Simulation summary

tetragonal Ga$_4$HfSc$_3$Ta$_4$ (I4mm) / optB88-vdW (remark: doubtful: it includes the strain energy of another functional's geometry) / E$_{mix}$ (ref. ScTaGa and HfTaGa, both P4/nmm) 9.271 meV atom⁻¹